{"compound": "Cu2RhFe (100) surface", "space_group": "I-4m2, tetragonal", "system": "3.7 Å film", "method": "DFT-HSE06", "net magnetic moment μ [μ_B/atom]": 1.1}
{"compound": "Cu2CdSiTe4", "space_group": "Pmn21", "method": "r2SCAN+rVV10", "net magnetic moment μ [μ_B/atom]": 0.0}
{"compound": "CrTaSiC3", "space_group": "P3m1, trigonal", "method": "LAK", "net magnetic moment μ [μ_B/atom]": 0.4}
{"compound": "KPuIrO6", "space_group": "Imma", "method": "r2SCAN+U", "net magnetic moment μ [μ_B/atom]": 0.1}
{"compound": "CrH2P3O10·2H2O", "space_group": "P2/c", "method": "r2SCAN+U+rVV10", "net magnetic moment μ [μ_B/atom]": 0.1}
{"compound": "La2Mn2O3Se2", "space_group": "I4/mmm", "method": "WC", "net magnetic moment μ [μ_B/atom]": 0.0}
{"compound": "pseudowollastonite-type SrGeO3", "space_group": "C2/c, monoclinic", "method": "DFT-r2SCAN", "net magnetic moment μ [μ_B/atom]": 0.0}
{"compound": "Cs2ZnZrSe4", "space_group": "Fddd", "method": "r2SCAN+rVV10", "net magnetic moment μ [μ_B/atom]": 0.0}
{"compound": "VTaO3", "space_group": "R3c, rhombohedral", "method": "DFT-r2SCAN", "net magnetic moment μ [μ_B/atom]": 0.4}
{"compound": "Pb4Au4Rb", "space_group": "P42/nmc, tetragonal", "method": "r2SCAN+rVV10", "net magnetic moment μ [μ_B/atom]": 0.0}
{"compound": "InNi6Si", "space_group": "P4/mmm, tetragonal", "method": "DFT (LDA)", "net magnetic moment μ [μ_B/atom]": 0.0}
{"compound": "TaMoIr2Co4", "space_group": "Cmmm", "method": "DFT-PBEsol", "net magnetic moment μ [μ_B/atom]": 0.1}
{"compound": "HfMnZnS4", "space_group": "Imma, orthorhombic", "method": "DFT-r2SCAN", "net magnetic moment μ [μ_B/atom]": 0.0}
{"compound": "InTi5", "system": "(010) slab, about 12 Å thick, with Sc for the outermost Ti", "method": "DFT-r2SCAN", "net magnetic moment μ [μ_B/atom]": 0.6}
{"compound": "AlAu6Si", "space_group": "P2/c, monoclinic", "method": "DFT-r2SCAN", "net magnetic moment μ [μ_B/atom]": 0.0}
{"compound": "VNaP2S6", "space_group": "Fdd2, orthorhombic", "method": "DFT-r2SCAN", "net magnetic moment μ [μ_B/atom]": 0.2}
{"compound": "2H-TaLiS2", "method": "r2SCAN+rVV10", "net magnetic moment μ [μ_B/atom]": 0.0}
{"compound": "Ag3PTe4", "space_group": "Pmn21, orthorhombic", "method": "r2SCAN+rVV10", "net magnetic moment μ [μ_B/atom]": 0.0}
{"compound": "MoTlOCl4", "space_group": "C2", "method": "optPBE-vdW", "net magnetic moment μ [μ_B/atom]": 0.1}
{"compound": "W5Co", "space_group": "Cmmm", "method": "DFT-PBEsol", "net magnetic moment μ [μ_B/atom]": 0.3}
{"compound": "CoAlGe", "space_group": "P4/nmm", "method": "PBEsol+SOC", "net magnetic moment μ [μ_B/atom]": 0.1}
{"compound": "SrBeC2N4", "space_group": "Ccce, orthorhombic", "method": "r2SCANh", "net magnetic moment μ [μ_B/atom]": 0.0}
{"compound": "AlTiC2", "space_group": "P3m1, trigonal", "system": "on the lattice of WAlC2", "method": "DFT-PBEsol", "remark": "doubtful: two programs disagree under PBEsol", "net magnetic moment μ [μ_B/atom]": 0.2}
{"compound": "CrMnPt6", "space_group": "P4/mmm", "method": "r2SCAN-L", "net magnetic moment μ [μ_B/atom]": 0.9}